Simulation summary

Crystal & Symmetry & Case & Functional & Result \\
\hline
TlDySe$_2$ & No. 166 & - & HSE06 hybrid DFT & intrinsic a-axis conductivity per unit relaxation time (σ$_a$/τ) at T = 900 K 0.00022 ×10¹⁸ per Ω m s; c-axis electrical conductivity per relaxation time σ/τ of the undoped material at 900 K 0.00035 ×10¹⁸ per Ω m s \\
La3NiAl5 & P-62m & - & r2SCAN meta-GGA & shear modulus G 36.8 GPa; tensile modulus 92.6 GPa; Poisson's ratio 0.26; D$_{calc}$ 4.91 g/cm³; bulk modulus (K) 63.9 GPa; A$_U$ 1.1 \\
Co$_3$AuSb$_{12}$ & No. 148 & - & r2SCAN+rVV10 & zz component of the Co electric-field-gradient tensor in its principal axis system -1.81 ×10²¹ V/m²; quadrupole asymmetry parameter for cobalt 0.94; magnitude of the Co quadrupole coupling constant 18.4 MHz; highest Co NQR frequency 3.57 MHz \\
BaSrBi & No. 129 & - & r2SCAN+rVV10 & magnitude of the Sr quadrupole coupling constant 26.7 MHz; highest Sr NQR frequency 4.46 MHz; zz component of the Bi electric-field-gradient tensor in its principal axis system 7.19 ×10²¹ V/m²; quadrupole asymmetry parameter for bismuth 0.00; magnitude of the Bi quadrupole coupling constant 73.3 MHz; highest Bi NQR frequency 12.2 MHz \\
TaAl & No. 11 & - & r2SCAN meta-GGA & imaginary part of the interband dielectric function at 0.5 eV 37; imaginary part of the interband dielectric function at 0.75 eV 32; imaginary part of the interband dielectric function at 1 eV 26; imaginary part of the interband dielectric function at 1.25 eV 25; imaginary part of the interband dielectric function at 1.5 eV 28; imaginary part of the interband dielectric function at 2 eV 20 \\
Ce$_3$Ag$_4$Ge$_4$ & No. 71 & - & r2SCAN meta-GGA & zz component of the Ag electric-field-gradient tensor in its principal axis system -3.25 ×10²¹ V/m²; quadrupole asymmetry parameter for silver 0.50 \\
ZnTeI & C2/m & - & r2SCAN+rVV10 & shortest Zn–Te bond length 2.64 angstrom; shortest Zn–I bond length 2.65 angstrom \\
LaRhO$_3$ & No. 62 & Rh$_{\mathrm{La}}$ defect & HSE06 hybrid DFT & acceptor level (0/-) above E$_v$ 1.42 eV; acceptor level (0/-) below E$_c$ 0.71 eV \\
Ti0.95Hf0.05O2 & Pbca & random alloy & HSE06 hybrid DFT & calculated band gap E$_g$ 3.91 eV \\
CsSb2S4 & P-1 & - & r2SCAN+rVV10 & energy of the self-trapped hole level above the valence band maximum 0.92 eV; E$_{ST}$(h⁺) 0.304 eV \\
La$_2$Cu$_3$Ga$_5$ & No. 115 & - & r2SCAN meta-GGA & mean Bader charge on lanthanum atoms 1.49 e; mean Bader charge on copper atoms -0.44 e; mean Bader charge on gallium atoms -0.33 e \\
Ga$_5$N$_4$P & No. 119 & (001) biaxial strain, ε = +1% & SG4 & volume per atom 12.9 Å3/atom \\